First-principles data

[r2SCAN+rVV10] Na2TlSnBr6 in R3, no. 146: electron mass m* in the basal (ab) plane = 7.3 m_0, electron effective mass m_e* along the c direction = 12 m_0